According to r2SCAN, B1 titanium(IV) carbide has a density of electronic states g(E) within roughly 0.4 eV on either side of the Fermi level of 0.139 states/eV per atom, a ħω_p (directional average) of 3.813 eV and a direction-averaged ρλ of 23.33 10⁻¹⁶ Ω m².

According to PBEsol, Si3C (P-4m2) has a density of electronic states g(E) within roughly 0.4 eV on either side of the Fermi level of 0.159 states/eV per atom and a frequency of the highest optical mode at Γ in the computed cell of 625.2 1/cm.

According to PBEsol, Mg2NiAgSb2 (P-4m2) has a density of electronic states g(E) within roughly 0.4 eV on either side of the Fermi level of 0.286 states/eV per atom, an isotropic shear modulus μ (Hill approximation) of 38.47 GPa, an aggregate Young's modulus Y (VRH) of 99.08 GPa, a frequency of the highest optical mode at Γ in the computed cell of 245.2 1/cm, a Poisson's ratio (Hill) of 0.288 and a polycrystalline P-wave velocity of 4.535 km/s.

At the LDA level, a neutral nitrogen vacancy (VN) (site 2 of 2) in δ3-molybdenum mononitride (32 atoms per supercell) shows a density of electronic states g(E) within roughly 0.4 eV on either side of the Fermi level of 0.434 states/eV per atom.

According to LDA, cubic columbium carbide has a density of electronic states g(E) within roughly 0.4 eV on either side of the Fermi level of 0.362 states/eV per atom, a ħω_p (directional average) of 7.559 eV and a direction-averaged ρλ of 7.069 10⁻¹⁶ Ω m².

According to PBEsol, gamma-titanium monoaluminide has a density of electronic states g(E) within roughly 0.4 eV on either side of the Fermi level of 0.878 states/eV per atom, a ħω_p (directional average) of 4.914 eV, a Drude ħω_p (ab-plane component) of 5.083 eV, an unscreened plasma frequency along c of 4.559 eV, a direction-averaged ρλ of 8.675 10⁻¹⁶ Ω m² and a basal-plane ρλ of 8.088 10⁻¹⁶ Ω m².

At the PBEsol level, TiInN2 (P4/mmm) shows a density of electronic states g(E) within roughly 0.4 eV on either side of the Fermi level of 0.425 states/eV per atom, an isotropic shear modulus μ (Hill approximation) of 108.0 GPa, an aggregate Young's modulus Y (VRH) of 277.7 GPa, a frequency of the highest optical mode at Γ in the computed cell of 602.6 1/cm, a Poisson's ratio (Hill) of 0.285 and a polycrystalline P-wave velocity of 7.103 km/s.

At the PBE+D3(BJ) level, Zr2Br3Cl3 (P-62m) (remark: doubtful) shows a density of electronic states g(E) within roughly 0.4 eV on either side of the Fermi level of 0.298 states/eV per atom.